Computed values

Al1 In2 N3 (space group Cmc21), In vacancy (V_{In}), in equilibrium with the phases into which the crystal would decompose / r²SCAN with HSE06 band edges (remark: further charges may be stable) / formation energy (charge -3, Fermi level at VBM) 11.68 eV
PdSO4 (space group C2/c), O vacancy, site 8f at 0.17 0.06 0.79, in the growth that favours it most / r²SCAN with HSE06 band edges (remark: further charges may be stable) / formation energy (charge 0, Fermi level at VBM) 0.74 eV